Simulation summary

Within DD-r2SCANH, Bi2VSbO8 (No. 82) (at a pressure of 20 GPa) is found to have a calculated minimum direct band gap of 3.337 eV. Within PBEsol, kotulskite (PdTe) (P63/mmc) (+1.2% uniaxial strain along [1-100]) is found to have a lowest zone-center optical phonon frequency (negative if imaginary) of 71.21 1/cm. half-Heusler YPtSb was studied in PBE+D3, where its enthalpy of formation equals -1.2 eV/atom. Yb2Cu(SO4)2(TeO3)2 (No. 2) was studied in r2SCAN+U, where its average net Bader charge per Yb atom equals 2.28 e, its average net Bader charge per Cu atom equals 1.28 e, its average net Bader charge per Te atom equals 2.43 e, its average net Bader charge per S atom equals 4.11 e and its average net Bader charge per O atom equals -1.35 e.